Crystal & Space group & Case & Method & Formation energy from the elements [eV atom⁻¹] \\
\hline
NbMoW₆ & Pmmn, No. 59 & 2:2 superlattice & HSE06 & -0.04 \\
Ti₅Ru₄Au & P4/mmm, No. 123 & - & r²SCAN & -0.72 \\